DFT results

Within r²SCAN, Y2RuCo3 (R-3m) is found to have a lowest optical phonon at the zone centre (negative if imaginary) of 112.9 cm⁻¹.

Sr2ScAlO6 (Fm-3m) (on the lattice of Sr2TiAlO6) was studied in TM, where its density of states within about 0.2 eV of the Fermi level equals 0.748 states/eV per atom.